Calculated properties

Task: estimate the DFT-r2SCAN result for GaVTiC in P-6m2.
Answer: colour CIELAB (L*) 76, colour CIELAB (a*) 0.00, colour CIELAB (b*) 1 and colour CIELAB (C*) 1